With DFT (PBEsol), we obtain for Ga3P2As in I-4m2 a unit cell volume (12 atoms) of 250.9 Å³ and a volume per atom of 20.91 Å³.
With r2SCANh, we obtain for KCaSb in P4/nmm a unit cell volume of 234.5 Å³ and a number of formula units Z of 2.
With MACE-MPA-0 (machine-learned potential), we obtain for cubic Al4FeHgSe8 in F-43m a conventional cell volume (Z = 4) of 1265 Å³ and a volume per atom of 22.58 Å³.
With PET-MAD-S 1.6 (machine-learned potential), we obtain for CuPt-ordered In2AsSb a volume of the conventional unit cell (hexagonal axes) of 379.1 Å³ and a number of formula units Z of 3.
Calculations on tetragonal LaCa14Sr in P4/mmm with DFT (r2SCAN) yield a unit cell volume of 701.1 Å³ and a number of formula units Z of 1.
Calculations on Rb2NaIn3Br6 in C2/m with r2SCAN+rVV10 yield a cell volume (24 atoms) of 845.8 Å³ and a volume per atom of 35.24 Å³.
Calculations on hexagonal Ni2YSb in P6_3/mmc with DFT (PBEsol) yield a conventional cell volume (Z = 2) of 135.9 Å³.
With DFT (PBEsol), we obtain for orthorhombic Al4Ni2CoCu in Pmmm a volume of the unit cell (8 atoms) of 94.98 Å³ and a volume per atom of 11.87 Å³.
With SevenNet-l3i5 (machine-learned potential), we obtain for cubic RuK2Br6 in Fm-3m a unit cell volume of 1170 Å³ and a number of formula units Z of 4.
With DFT (r2SCAN), we obtain for Li2ZnO2 in C2 a volume of the conventional unit cell (Z = 2) of 98.00 Å³.
Calculations on B1 indium(III) nitride with RPBE yield a conventional cell volume of 108.7 Å³, a number of formula units Z of 4 and a volume per atom of 13.59 Å³.
Calculations on hexagonal Ru5Rh in P-6m2 with PET-MAD-S 1.6 (machine-learned potential) yield a unit cell volume of 81.26 Å³ and a number of atoms in the cell of 6.
Calculations on rhombohedral InBiS3 in R3c with DFT (PBEsol) yield a unit cell volume (hexagonal axes, Z = 6) of 733.8 Å³.
Calculations on orthorhombic SnFeCu3S5 in C222 with DFT (r2SCAN) yield a volume of the conventional unit cell (40 atoms) of 766.8 Å³ and a volume per atom of 19.17 Å³.
With DFT (r2SCAN), we obtain for C14 Al2Hf a cell volume (Z = 4) of 205.0 Å³.
Calculations on orthorhombic lead disulfide in Pnnm with DFT (PBEsol) yield a unit-cell volume of 163.6 Å³ and a number of formula units Z of 2.
Calculations on L12 Ir3Zr with DFT (r2SCAN) yield a unit cell volume of 61.86 Å³ and a number of formula units Z of 1.
Calculations on tetragonal Ti4Ag in I4/mmm with vdW-DF3-opt1 yield a conventional cell volume of 166.1 Å³ and a number of atoms in the cell of 10.
With DFT (PBEsol), we obtain for SnGe in F-43m a volume of the unit cell of 241.4 Å³ and a number of atoms in the cell of 8.
With DFT (PBEsol), we obtain for spinel Rh2MgO4 a cell volume V of 619.4 Å³ and a number of formula units Z of 8.
With PET-OMAD-S (machine-learned potential), we obtain for tetragonal SnScSr in P4/nmm a volume of the conventional unit cell of 180.1 Å³ and a number of formula units Z of 2.
Calculations on rhombohedral Al2CS in R3m with PET-MAD-S 1.6 (machine-learned potential) yield a volume of the conventional unit cell (hexagonal axes) of 190.3 Å³ and a number of formula units Z of 3.
Calculations on monoclinic InLuO3 in C2/m with WC yield a cell volume (20 atoms) of 274.3 Å³.
Calculations on In2W3N6 in P63/mcm with DFT (r2SCAN) yield a volume of the unit cell of 251.7 Å³ and a number of formula units Z of 2.
Calculations on NbP in P63/mmc with DFT (PBEsol) yield a conventional cell volume of 62.96 Å³ and a number of atoms in the cell of 4.
With r2SCAN+rVV10, we obtain for monoclinic antimony(III) selenide in P2_1/c a unit cell volume of 573.0 Å³ and a number of atoms in the cell of 20.
Calculations on orthorhombic InPtSi2 in Cmce with DFT (r2SCAN) yield a cell volume V of 589.8 Å³ and a number of formula units Z of 8.
With DFT (r2SCAN), we obtain for monoclinic Sr2Pb2Cu3CmO8 in P2/m a unit-cell volume of 233.4 Å³, a number of atoms in the cell of 16 and a volume per atom of 14.59 Å³.
With r2SCAN+rVV10, we obtain for orthorhombic Sr2BaCl6 in Immm a cell volume (Z = 2) of 529.4 Å³.
Calculations on Sc2S3 in C2/c with r2SCAN+D3(BJ) yield a unit-cell volume of 416.8 Å³ and a number of formula units Z of 4.
With r2SCAN+U, we obtain for tetragonal ReNiF6 in I4/m a volume of the conventional unit cell of 230.6 Å³, a number of atoms in the cell of 16 and a volume per atom of 14.41 Å³.
With hybrid DFT (HSE06), we obtain for MgCd4Te5 in I-4m2 a cell volume V of 699.8 Å³ and a number of formula units Z of 2.